First-principles data

Formula  Space group  Functional  Remark  Result
Nb5N6  P63/mcm  r2SCAN  -  C_V,m at 50 K 21 J/(mol K); C_V,m at 100 K 70 J/(mol K); C_V,m at 200 K 152 J/(mol K); C_V,m at 298 K 200 J/(mol K); C_V,m at 600 K 252 J/(mol K); C_V,m at 1000 K 266 J/(mol K)
amorphous As₁₉Se₃₇Si₃₁Te₁₃  -  r2SCAN+rVV10  a learned potential made the glass  S_vib(300 K) 4.25 k_B per atom; zero-point vibrational energy 37.3 meV per atom